Computed values

At the DFT-r2SCAN level, LuIrGe (Pnma) shows a magnetic moment per formula unit of 0.00 μB. At the r2SCAN+U level, Cu3CrF12 (P21/c) shows a magnetic moment per formula unit of 0.00 μB. At the DFT-r2SCAN level, MnCo₈ (No. 139) shows a magnetic moment per formula unit of 18.0 μB. At the SCAN+rVV10 level, Ba2FeCd (R3m) shows a magnetic moment per formula unit of 0.00 μB. At the MS-PBEl level, Fe2NiAlC (P4/mmm) (remark: another spin order may be lower) shows a magnetic moment per formula unit of 2.23 μB. According to r2SCAN+rVV10, CuMg₂InS₄ (No. 121) has a magnetic moment per formula unit of 0.00 μB. At the DFT-r2SCAN level, Ti₃TaC₄ (No. 139) shows a magnetic moment per formula unit of 0.00 μB. At the r2SCAN+rVV10 level, BaSi₂As₂ (No. 105) shows a magnetic moment per formula unit of 0.00 μB. At the DFT-PBE level, Mg2SnTe4 (I-4) shows a magnetic moment per formula unit of 0.00 μB. At the DFT-r2SCAN level, LaMnAg₂ (No. 123) (remark: another spin order may be lower) shows a magnetic moment per formula unit of 4.35 μB. According to DFT-PBEsol, Sr₂CoO₂Cl₂ (No. 139) (remark: other calculations of this phase find no net moment) has a magnetic moment per formula unit of 2.22 μB. According to DFT-r2SCAN, Ni₂CoS₄ (No. 74) has a magnetic moment per formula unit of 0.00 μB. At the r2SCAN+rVV10 level, Sr₃Pd₂O₅ (No. 71) shows a magnetic moment per formula unit of 0.00 μB. According to DFT-r2SCAN, Co₅Pd (No. 189) has a magnetic moment per formula unit of 9.43 μB. At the DFT-r2SCAN level, Sr₂BeSi₂O₇ (No. 113) shows a magnetic moment per formula unit of 0.00 μB. At the DFT-r2SCAN level, LuPtP (Pnma) shows a magnetic moment per formula unit of 0.00 μB. At the DFT-PBE level, CrVF5 (C2/c) shows a magnetic moment per formula unit of 0.00 μB. According to DFT-r2SCAN, CoNi₁₄Pt (No. 38) has a magnetic moment per formula unit of 12.51 μB. According to r2SCAN+U, Cr₂Ti₂O₇ (No. 14) has a magnetic moment per formula unit of 0.00 μB. At the r2SCAN+U level, NiP2O6 (C2/c) shows a magnetic moment per formula unit of 0.00 μB. According to DFT-r2SCAN, CoZn3 (I4/mmm) (remark: the magnetic order is undecided) has a magnetic moment per formula unit of 0.00 μB. According to r2SCAN+rVV10, SrLuCuS₃ (No. 63) has a magnetic moment per formula unit of 0.00 μB. According to DFT-r2SCAN, ScHfW₃C₅ (No. 25) has a magnetic moment per formula unit of 0.00 μB. At the DFT-HSE06 level, Cu₂AlGa₃O₈ (No. 166) (remark: another spin order may be lower) shows a magnetic moment per formula unit of 2.00 μB. According to DFT-r2SCAN, Ca3Pd2PtP3 (P-62m) has a magnetic moment per formula unit of 0.00 μB. According to DFT-r2SCAN, Li3Rh4Ga (Im-3m) has a magnetic moment per formula unit of 0.37 μB. According to r2SCAN+rVV10, Mg₂BC₂N₂(CN) (No. 156) has a magnetic moment per formula unit of 0.00 μB. According to r2SCAN+rVV10, LiCuO2 (Fd-3m) has a magnetic moment per formula unit of 2.0 μB. At the r2SCAN+rVV10 level, CsAlTaSi₂N₅ (No. 143) shows a magnetic moment per formula unit of 0.00 μB. At the PBEsol+SOC level, Hf₂FeCu (No. 225) shows a magnetic moment per formula unit of 0.34 μB. At the DFT-r2SCAN level, Gd₂MoO₆ (No. 68) shows a magnetic moment per formula unit of 0.00 μB. According to DFT-HSE06, Ir₁₀CoNi (No. 139) (remark: another spin order may be lower) has a magnetic moment per formula unit of 4.33 μB.